magnesium heptaboride [Imma, No. 74] by r2SCAN → total magnetic moment per formula unit 0.00 μB
FeGa3Hf2 [P63/mmc, No. 194] by r2SCAN → total magnetic moment per formula unit 0.00 μB
Ac2O2Te [I4/mmm, No. 139] by r2SCAN+rVV10 → total magnetic moment per formula unit 0.00 μB
Au2MgSi2Ti [P-6m2, No. 187] by r2SCAN-L → total magnetic moment per formula unit 0.21 μB
Fe6SiGe2 [P-62m] by PBEsol → total magnetic moment per formula unit 11.92 μB
Cs2Li5P2 [P-3m1] by PBEsol → total magnetic moment per formula unit 0.00 μB
Co2NiCu4 [P1] by r2SCAN (remark: another spin order may be lower) → total magnetic moment per formula unit 4.07 μB
Ba6Hf4IrO36Ta7Tl6 [P3m1, No. 156] by r2SCAN → total magnetic moment per formula unit 0.00 μB
CaCuIn2 [I4/mcm, No. 140] by r2SCAN+rVV10 → total magnetic moment per formula unit 0.00 μB
AgCl8K2Sn [P-1, No. 2] by r2SCAN+rVV10 → total magnetic moment per formula unit 0.00 μB
KMo2NiO8 [P-3m1, No. 164] by PBE+U (remark: another spin order may be lower) → total magnetic moment per formula unit 1.00 μB
NbV3Te8 [R-3m] by BEEF-vdW (remark: another spin order may be lower) → total magnetic moment per formula unit 3.39 μB
GdO24Y15 [C2, No. 5] by r2SCAN → total magnetic moment per formula unit 7.00 μB
FeGaIn2O6 [P-6m2, No. 187] by r2SCAN+U → total magnetic moment per formula unit 0.00 μB
Ge2Li4MgSe7 [Cc, No. 9] by r2SCAN+rVV10 → total magnetic moment per formula unit 0.00 μB
F7LiSc2 [P4/mbm, No. 127] by r2SCAN → total magnetic moment per formula unit 0.00 μB
AuCuMn4Pt2 [C222, No. 21] by r2SCAN → total magnetic moment per formula unit 0.04 μB
FeSb3Ti5 [P63/mcm, No. 193] by r2SCAN → total magnetic moment per formula unit 1.28 μB
KO3Ru [P21/c, No. 14] by OFR2 (remark: doubtful; another spin order may be lower) → total magnetic moment per formula unit 1.0 μB
dicobalt boride [I4/mcm, No. 140] by LDA → total magnetic moment per formula unit 1.53 μB
FeGeSe2 [Aem2, No. 39] by r2SCAN → total magnetic moment per formula unit 0.00 μB
O6SiZn4 [I-42d, No. 122] by HSE06 → total magnetic moment per formula unit 0.00 μB
Li2MgTa2Nb2O8 [P2/m] by r2SCAN → total magnetic moment per formula unit 0.00 μB
FeGaMn2 [P4/mmm, No. 123] by WC (remark: other calculations of this phase find no net moment) → total magnetic moment per formula unit 5.77 μB
PbRaSc [I4/mmm, No. 139] by r2SCAN+rVV10 → total magnetic moment per formula unit 0.00 μB
O6Pa2Th [P-3m1, No. 164] by r2SCAN → total magnetic moment per formula unit 2.00 μB
MnTiW2 [F-43m, No. 216] by r2SCAN → total magnetic moment per formula unit 0.00 μB
SSeTe2V2 [P3m1, No. 156] by PBE (remark: another spin order may be lower) → total magnetic moment per formula unit 1.64 μB
AlC2Sc3 [P63/mmc, No. 194] by r2SCAN (remark: the magnetic order is undecided) → total magnetic moment per formula unit 1.03 μB
Gd4Si3 [I-43d] by r2SCAN+rVV10 (remark: the magnetic order is undecided) → total magnetic moment per formula unit 0.00 μB
BaCo2O4 [Ama2, No. 40] by r2SCAN+U → total magnetic moment per formula unit 0.00 μB
O3SnTa [C2, No. 5] by r2SCAN → total magnetic moment per formula unit 0.00 μB